compound & space group & theory & result \\
\hline
platinum diselenide (PtSe₂) & Fd-3m & PET-OMAD-S+D3(BJ) (machine-learned potential) & unit cell volume 1031 Å³; number of atoms in the cell 48 \\
sodium hexafluorohafnate (Na₂HfF₆) & P-62m & r2SCAN & unit cell volume (Z = 1) 99.78 Å³ \\
WPtBe4 & F-43m & r2SCAN & unit cell volume (Z = 4) 246.5 Å³ \\
Ge2BiSbTe2Se3 & Cm & LDA & volume of the unit cell 490.5 Å³; number of atoms in the cell 18 \\